Simulation summary

1. GaIn (space group Fd-3m): TPSS unit cell volume 360.4 Å³, number of formula units Z 8, volume per atom 22.52 Å³